Compound	Symmetry	Case	Theory	Remark	Result
rhombohedral Hf₄NbCN₄	R3m	neutral V_{Hf} center (site 1 of 4), 30-atom simulation cell	PBEsol	doubtful: it relaxed to a cell whose proportions differ from the given one's by over 8%	density of states within about 0.4 eV of the Fermi energy 0.247 states/eV per atom
tetragonal HfCo₄Ge₆	I4̄2m	+0.5% uniaxial deformation along [110]	LDA	-	density of states within about 0.4 eV of the Fermi energy 0.520 states/eV per atom
monoclinic Pd₈Cu₂In	C2/m	-	r²SCAN+rVV10	-	density of states within about 0.4 eV of the Fermi energy 0.872 states/eV per atom
orthorhombic Au₂SnBi	Pmmn	-	r2SCAN	doubtful	density of states within about 0.4 eV of the Fermi energy 0.360 states/eV per atom
D019 WIr₃	-	Sc_{Ir} center, site fraction 1/18	r2SCAN	-	density of states within about 0.4 eV of the Fermi energy 0.581 states/eV per atom
tetragonal ZrTi₂Fe₂Cu	I4mm	-	r2SCAN	-	density of states within about 0.4 eV of the Fermi energy 0.656 states/eV per atom; energy of mixing ΔE_mix (reference states: Zr₃Fe₂Cu and Ti₃Fe₂Cu, both in space group P4/mmm) 35.39 meV atom⁻¹
tetragonal Co₃GaAl₂	I4/mmm	I4/mmm ordering, 56% unlike pairs	PBEsol	-	density of states within about 0.4 eV of the Fermi energy 0.546 states/eV per atom; total energy with respect to the P4/mmm-ordered phase 0.061 meV atom⁻¹
tetragonal CoRuPd₄Al₆	I4/mmm	-	r²SCAN+rVV10	-	density of states within about 0.4 eV of the Fermi energy 0.300 states/eV per atom
orthorhombic Ta₅Si₃	Fmmm	-	HSE03	-	density of states within about 0.4 eV of the Fermi energy 0.313 states/eV per atom
monoclinic Al₆N₄PSb	Cm	-	mBEEF	-	density of states within about 0.4 eV of the Fermi energy 0.090 states/eV per atom
monoclinic HfTi₂Ni₂Si₃	Pm	neutral Hf_{Ni} center (3-fold site), 32-atom simulation cell	r²SCAN+rVV10	-	density of states within about 0.4 eV of the Fermi energy 0.672 states/eV per atom
triclinic Zr₄ZnCdO	P1̄	-	r2SCAN	-	density of states within about 0.4 eV of the Fermi energy 0.733 states/eV per atom; energy of mixing ΔE_mix (reference states: Zr₄Zn₂O and Zr₄Cd₂O, both in space group C2/m) 18.44 meV atom⁻¹
trigonal HfZr₄TiN₆	P3m1	Se_{N} center (site 1 of 6), site fraction 1/18	BEEF-vdW	-	density of states within about 0.4 eV of the Fermi energy 0.359 states/eV per atom
trigonal ZrTi₅C₆	P3̄m1	-	PBEsol	-	density of states within about 0.4 eV of the Fermi energy 0.166 states/eV per atom
cubic NiZnAs	F4̄3m	Mg_{Zn} center, site fraction 1/8	r2SCAN	-	density of states within about 0.4 eV of the Fermi energy 0.433 states/eV per atom
hexagonal Ba₅Al₅Si	P6̄m2	-	r²SCAN+SOC	-	density of states within about 0.4 eV of the Fermi energy 0.439 states/eV per atom
hexagonal Co₂Al₅	P6₃/mmc	-	PBEsol	-	density of states within about 0.4 eV of the Fermi energy 0.282 states/eV per atom
orthorhombic La₂AlSi	Pmc2₁	neutral V_{Al} center, 32-atom simulation cell	HISS	-	density of states within about 0.4 eV of the Fermi energy 0.728 states/eV per atom
rhombohedral Ba₄As	R3̄m	Sr_{Ba} center (12-fold site), site fraction 1/28	r²SCAN+SOC	-	density of states within about 0.4 eV of the Fermi energy 1.031 states/eV per atom
monoclinic LaRuPbSi	P2₁/m	-	HSE06	-	density of states within about 0.4 eV of the Fermi energy 0.301 states/eV per atom
tetrataenite (NiFe)	-	Ge_{Ni} center, Ge doping level: 25%	r2SCAN	-	density of states within about 0.4 eV of the Fermi energy 0.559 states/eV per atom; spin polarization near the Fermi level -39.25 %; net spin magnetic moment per cell 12.89 Bohr magnetons; maximum atom-resolved spin moment 2.890 Bohr magnetons
rhombohedral Hf₃TiSe₈	R3̄m	-	rev-vdW-DF2	-	density of states within about 0.4 eV of the Fermi energy 0.199 states/eV per atom; arithmetic mean of the Voigt and Reuss shear moduli 15.91 GPa; aggregate Young's modulus Y (VRH) 41.04 GPa; stiffness matrix element C11 108.0 GPa; stiffness matrix element C12 22.86 GPa; stiffness matrix element C13 9.58 GPa
monoclinic TaRu₃O₈	C2/m	5 GPa	MS-PBEl	-	density of states within about 0.4 eV of the Fermi energy 0.607 states/eV per atom
trigonal BaSrAg₂Zn₂	P3̄m1	neutral V_{Zn} center, 24-atom simulation cell	r²SCAN+SOC	-	density of states within about 0.4 eV of the Fermi energy 0.624 states/eV per atom